Calculations on La2SrTe4 [I-42d, #122] with r2SCAN+rVV10 yield a constant-volume heat capacity at 50 K of 95.9 J/(mol K), a constant-volume heat capacity at 100 K of 147.7 J/(mol K), a constant-volume heat capacity at 200 K of 167.3 J/(mol K), a constant-volume heat capacity at 298 K of 171.5 J/(mol K), a constant-volume heat capacity at 600 K of 173.6 J/(mol K) and a constant-volume heat capacity at 1000 K of 174.3 J/(mol K).
Calculations on KGeH [P21/m] with r2SCAN+rVV10 yield a constant-volume heat capacity at 50 K of 22.8 J/(mol K), a constant-volume heat capacity at 100 K of 39.0 J/(mol K), a constant-volume heat capacity at 200 K of 49.5 J/(mol K), a constant-volume heat capacity at 298 K of 55.5 J/(mol K), a constant-volume heat capacity at 600 K of 64.8 J/(mol K) and a constant-volume heat capacity at 1000 K of 69.9 J/(mol K).